Simulation summary

Task: estimate the r2SCAN result for SrCa4La [P4/mmm].
Answer: unit cell volume (Z = 1) 268.3 Å³ and volume per atom 44.72 Å³

Q: What does OFR2 give for In6PAs4Sb [Pmm2, no. 25]?
A: The unit cell volume (12 atoms) is 343.0 Å³.